Simulation summary

Calculations on Pbam Pb3O4(110) on P-3m1 Pd3P2S8(0001) with r2SCAN+rVV10 yield a work of separation of 0.15 J/m², a shortest distance across of 2.84 Å and an interface dipole of -0.18 eV.